Formula, Symmetry, Functional, Unit cell volume [Å³], Number of atoms in the cell
Be2Cd3SSe4, Imm2, PBEsol, 449.3, 20